First-principles data

RuCoCaGe₂ [I4̄m2] was studied in GGA-PBEsol, where its unit cell volume equals 167.7 Å³, its number of atoms in the cell equals 10 and its volume per atom equals 16.77 Å³.
Ba₃P₂As₄I₄ [P3m1] was studied in GGA-PBE, where its unit cell volume (13 atoms) equals 511.7 Å³.
RuVLiGe [F4̄3m] was studied in r²SCAN, where its cell volume equals 205.9 Å³ and its number of formula units Z equals 4.
PbSnSrBaO₆ [Pmm2] was studied in SevenNet-0 (machine-learned potential), where its cell volume V (Z = 1) equals 152.6 Å³.